Simulation summary

| crystal | symmetry | theory | minimum matching area on Si(111) within 2% lattice mismatch [Å²] | lattice mismatch strain with Si(111) at the best simple match [%] |
|---|---|---|---|---|
| Si2C2H3Cl5 | P-1 | r²SCAN | 193 | 13.7 |